Calculated properties

K$_{2}$AsH (space group Cmcm, no. 63)
functional: r2SCAN+rVV10
mean on-site force constant Φ$_{ii}$ of K: 27 N/m
mean on-site force constant Φ$_{ii}$ of As: 113 N/m
mean on-site force constant Φ$_{ii}$ of H: 85 N/m

MgGa2SnN4 (space group I-42m)
functional: r2SCAN
mean on-site force constant Φ$_{ii}$ of Mg: 200 N/m
mean on-site force constant Φ$_{ii}$ of Ga: 268 N/m
mean on-site force constant Φ$_{ii}$ of Sn: 385 N/m
mean on-site force constant Φ$_{ii}$ of N: 272 N/m

CdIn$_{2}$SnAs$_{4}$ (space group I$\bar{4}$2m, no. 121)
functional: r2SCAN+rVV10
mean on-site force constant Φ$_{ii}$ of Cd: 90 N/m
mean on-site force constant Φ$_{ii}$ of In: 128 N/m
mean on-site force constant Φ$_{ii}$ of Sn: 165 N/m
mean on-site force constant Φ$_{ii}$ of As: 148 N/m

Pt2GeO6 (space group C2/m)
functional: r2SCAN+rVV10
mean on-site force constant Φ$_{ii}$ of Pt: 743 N/m
mean on-site force constant Φ$_{ii}$ of Ge: 357 N/m
mean on-site force constant Φ$_{ii}$ of O: 277 N/m